Simulation summary

## orthorhombic manganese palladium mercury boride (Mn4Pd6Hg5B4) (Immm)
DFT-r2SCAN results
volume of the unit cell (Z = 2): 519.8 Å³

## Au2SnCuIn2 (P-4m2)
SevenNet-l3i5 (machine-learned potential) results
volume of the unit cell (6 atoms): 138.8 Å³
volume per atom: 23.14 Å³

## orthorhombic ZnBaSiS4 (Fdd2)
r2SCAN+rVV10 results
volume of the unit cell: 5495 Å³
number of formula units Z: 32

## monoclinic La4GeSb (P2_1/m)
SevenNet-l3i5 (machine-learned potential) results
remark: doubtful: it relaxed to a cell whose proportions differ from the given one's by over 8%
volume of the unit cell: 389.3 Å³
number of atoms in the cell: 12
volume per atom: 32.44 Å³

## tetragonal Rb2Mg2PBi (P4mm)
PET-MAD-S 1.6 (machine-learned potential) results
volume of the unit cell: 185.6 Å³
number of atoms in the cell: 6
volume per atom: 30.93 Å³

## monoclinic bismuth copper indium oxide (Bi2CuInO6) (C2/m)
r2SCAN+rVV10 results
volume of the unit cell (Z = 2): 275.8 Å³

## tetragonal Sc2Co intermetallic (I4/mcm)
DFT-r2SCAN results
volume of the unit cell: 221.5 Å³
number of formula units Z: 4

## orthorhombic Ti3MoCo2 intermetallic (Fmm2)
SevenNet-0 (machine-learned potential) results
volume of the unit cell: 347.3 Å³
number of formula units Z: 4
volume per atom: 14.47 Å³

## rhombohedral Ga3AlMn3YO12 (R-3)
DFT-HSE06 results
remark: not the ground state
volume of the unit cell (hexagonal axes): 583.7 Å³
number of atoms in the cell: 60

## ScHfFeCo (F-43m)
DFT-r2SCAN results
volume of the unit cell (16 atoms): 246.4 Å³

## rhombohedral scandium indium nitride (Sc3In2N5) (R-3m)
PET-OMAD-S+D3(BJ) (machine-learned potential) results
volume of the unit cell (hexagonal axes): 342.8 Å³
number of formula units Z: 3
volume per atom: 11.43 Å³

## orthorhombic calcium gallium oxide (CaGa2O4) (Pna2_1)
revPBE results
volume of the unit cell (56 atoms): 782.9 Å³

## SrCl2 (Pnma)
DFT-r2SCAN results
volume of the unit cell: 361.8 Å³
number of atoms in the cell: 12
volume per atom: 30.15 Å³

## hexagonal Be2Na2PAs (P-6m2)
DFT-PBEsol results
volume of the unit cell: 106.5 Å³
number of formula units Z: 1

## Dy6Ni2Sn (Immm)
DFT-r2SCAN results
volume of the unit cell: 905.0 Å³
number of atoms in the cell: 36

## MgTaN2 (I41/amd)
DFT-r2SCAN results
volume of the unit cell: 162.6 Å³
number of formula units Z: 4

## AgMg5 (I4/mcm)
DFT-PBEsol results
volume of the unit cell: 533.5 Å³
number of atoms in the cell: 24

## orthorhombic ordered LaMg0.25Zn0.75 (Pmmm)
DFT-r2SCAN results
volume of the unit cell: 220.2 Å³
number of atoms in the cell: 8

## orthorhombic niobium oxide (Nb2O5) (Pmmn)
DFT-PBEsol results
volume of the unit cell (14 atoms): 194.1 Å³

## rhombohedral GaIn3PAs3 (R3m)
DFT-PBEsol results
volume of the unit cell (hexagonal axes): 627.3 Å³
number of formula units Z: 3

## HP-V2O9P2
r2SCAN+U results
volume of the unit cell (52 atoms): 595.4 Å³

## tetragonal scandium copper phosphide (ScCuP2) (P4/nmm)
r2SCAN+rVV10 results
volume of the unit cell: 118.9 Å³
number of atoms in the cell: 8

## orthorhombic rhodium niobium oxide (RhNbO4) (Cmmm)
DFT-r2SCAN results
volume of the unit cell (Z = 2): 133.7 Å³

## orthorhombic Br4I3Cl (Imm2)
rev-vdW-DF2 results
volume of the unit cell: 545.0 Å³
number of atoms in the cell: 16

## tetragonal lead tin hafnium oxide (Pb2SnHf3O9) (P4/mmm)
SevenNet-l3i5 (machine-learned potential) results
volume of the unit cell (Z = 1): 214.7 Å³

## orthorhombic C3H5KN2O5 (Pnnm)
r2SCAN+rVV10 results
volume of the unit cell (Z = 4): 635.5 Å³

## orthorhombic RbBrCl2 (Pnma)
r2SCAN+rVV10 results
volume of the unit cell: 481.3 Å³
number of formula units Z: 4

## orthorhombic zirconium gallium antimonide (Zr2GaSb) (Amm2)
PET-OMAD-S (machine-learned potential) results
volume of the unit cell: 163.8 Å³
number of formula units Z: 2

## orthorhombic ordered InSe0.5S0.5 (Pmn2_1)
r2SCAN+D4 results
remark: doubtful: it relaxed to a cell whose proportions differ from the given one's by over 8%
volume of the unit cell (8 atoms): 203.6 Å³

## tetragonal Ni2SrB2C (I4/mmm)
DFT-PBE results
volume of the unit cell: 140.9 Å³
number of atoms in the cell: 12

## tetragonal V3Cr2 intermetallic (I4/mmm)
DFT-PBEsol results
volume of the unit cell (Z = 2): 121.1 Å³

## tetragonal TaAu intermetallic (P4/mmm)
WC results
volume of the unit cell: 34.08 Å³
number of formula units Z: 1